When rhombohedral SrCa8Bi6 (R-3) is calculated with r2SCAN+rVV10, the main component V_zz of the EFG tensor at Sr is 1.03 ×10²¹ V/m², the asymmetry parameter of the electric field gradient at Sr is 0.00, the magnitude of the Sr quadrupole coupling constant is 7.58 MHz, the highest ν_NQR(Sr) is 1.26 MHz, the main component V_zz of the EFG tensor at Bi is 7.12 ×10²¹ V/m² and the asymmetry parameter of the electric field gradient at Bi is 0.85. When Co4Be3B (P4/mmm) is calculated with DFT-r2SCAN, the main component V_zz of the EFG tensor at B is -0.26 ×10²¹ V/m², the asymmetry parameter of the electric field gradient at B is 0.00, the magnitude of the B quadrupole coupling constant is 0.259 MHz and the highest ν_NQR(B) is 0.129 MHz.